Computed values

r2SCAN+rVV10 run on Br4CdTl2 (Pbam, orthorhombic) finished: volume = 32 Å³/atom